Within r²SCAN+rVV10, RaBaTe4 [I422] is found to have a cell volume V (12 atoms) of 480.0 Å³ and a volume per atom of 40.00 Å³.

Within r²SCAN+SOC, hexagonal titanium aluminum carbide (Ti3Al3C5) [P63/mmc, hexagonal] is found to have a cell volume V of 234.0 Å³, a number of formula units Z of 2 and a volume per atom of 10.64 Å³.

Within MACE-MPA-0 (machine-learned potential), C40 VSi2 is found to have a cell volume V (Z = 3) of 113.6 Å³.

rhombohedral intermetallic Mg3TiRh4 [R-3m, rhombohedral] was studied in r2SCAN, where its cell volume V (hexagonal axes, Z = 3) equals 350.7 Å³.

Within PET-MAD-S 1.6 (machine-learned potential), RbGaCuAs2 [P-4m2] is found to have a cell volume V (5 atoms) of 132.4 Å³.

orthorhombic intermetallic Ca2Rh2Hg [Immm, orthorhombic] was studied in PET-OMAD-S (machine-learned potential), where its cell volume V (10 atoms) equals 210.1 Å³.

Within r²SCAN+rVV10, tetragonal ZnInGeAs3 [I-42d, tetragonal] is found to have a cell volume V (Z = 8) of 1159 Å³.

Within r2SCAN, Cu3SbS4 [P-43m] is found to have a cell volume V (8 atoms) of 155.1 Å³.

monoclinic yttrium scandium gallium nitride (YSc4GaN6) [P2/m, monoclinic] was studied in r2SCAN, where its cell volume V equals 140.9 Å³ and its number of atoms in the cell equals 12.

orthorhombic GaAlPSb [P2221, orthorhombic] was studied in PBEsol, where its cell volume V (8 atoms) equals 194.5 Å³.

Within LDA, trigonal NbReS2Se2 [P3m1, trigonal] is found to have a cell volume V of 110.3 Å³ and a number of formula units Z of 1.

Mg2ZnSTe2 [P3m1] was studied in PBE, where its cell volume V (Z = 1) equals 175.3 Å³.

Within r2SCAN, Cu2Sn3 [P-3m1] is found to have a cell volume V of 105.4 Å³ and a number of formula units Z of 1.

Within r²SCAN+rVV10, orthorhombic calcium tin oxide (CaSn2O4) [Imma, orthorhombic] is found to have a cell volume V (28 atoms) of 424.2 Å³.

Within PBEsol, orthorhombic Sn2GeSi7 [Imm2, orthorhombic] is found to have a cell volume V of 456.2 Å³ and a number of formula units Z of 2.

tetragonal ordered Ga0.6In0.4Bi [I-4m2, tetragonal] was studied in HSE06, where its cell volume V (20 atoms) equals 690.9 Å³.

half-Heusler MnPtSn [F-43m] was studied in rev-vdW-DF2, where its cell volume V equals 235.3 Å³ and its number of formula units Z equals 4.

tetragonal scandium germanide (ScGe) [I41/amd, tetragonal] was studied in PET-OMAD-S (machine-learned potential), where its cell volume V (16 atoms) equals 296.7 Å³.

Within LDA, Mg4Zn2GeO8 [I4/mmm] is found to have a cell volume V of 296.0 Å³ and a number of formula units Z of 2.

Within LDA, orthorhombic Y4OS3 [Cmmm, orthorhombic] is found to have a cell volume V of 292.3 Å³ and a number of formula units Z of 2.

Within r²SCAN+U, monoclinic copper titanium oxide (CuTi2O5) [C2/c, monoclinic] is found to have a cell volume V (32 atoms) of 339.8 Å³ and a volume per atom of 10.62 Å³.

TiHf2B6 [P6/mmm] was studied in WC, where its cell volume V equals 84.52 Å³, its number of atoms in the cell equals 9 and its volume per atom equals 9.391 Å³.

LaNi2Ga [P63/mmc] was studied in HSE06, where its cell volume V equals 144.8 Å³, its number of atoms in the cell equals 8 and its volume per atom equals 18.10 Å³.

tetragonal Li2BaGeTe4 [I-42m, tetragonal] was studied in r²SCAN+rVV10, where its cell volume V (16 atoms) equals 506.9 Å³.

cubic intermetallic HfPb [Pm-3m, cubic] was studied in r²SCAN+rVV10, where its cell volume V (Z = 1) equals 45.79 Å³ and its volume per atom equals 22.89 Å³.

Within LDA, Co2Si [P63/mmc] is found to have a cell volume V of 60.57 Å³, a number of formula units Z of 2 and a volume per atom of 10.10 Å³.

Within PET-MAD-S 1.6 (machine-learned potential), tetragonal hafnium zirconium tin selenide (Hf2ZrSnSe8) [I-42m, tetragonal] is found to have a cell volume V (24 atoms) of 582.4 Å³ and a volume per atom of 24.27 Å³.

Within rVV10, rhombohedral CaMgAsCl [R-3m, rhombohedral] is found to have a cell volume V (hexagonal axes) of 593.4 Å³ and a number of atoms in the cell of 24.

Within LDA, tetragonal P2OSe2 [P4/nmm, tetragonal] is found to have a cell volume V of 161.0 Å³ and a number of atoms in the cell of 10.

Within r²SCAN+U, monoclinic NiPtGeO5 [Pc, monoclinic] is found to have a cell volume V (16 atoms) of 192.6 Å³.

Within SCAN, ZrS3 [P21/m] is found to have a cell volume V (Z = 2) of 173.1 Å³.

Within PET-OMat-S (machine-learned potential), Sr2CuO3 [Immm] is found to have a cell volume V of 178.6 Å³ and a number of formula units Z of 2.